Calculated properties

* Au3Cr in Pm-3m: DFT (r2SCAN) (remark: not the ground state) calculated band-gap energy 0.00 eV
* tetragonal copper aluminum disulfide (103)/tetragonal copper indium sulfide (103) heterostructure: hybrid DFT (HSE06) (remark: not checked against measurements) valence band lineup (CuAlS2 measured from CuInS2) -0.29 eV, conduction band lineup (CuAlS2 measured from CuInS2) 1.65 eV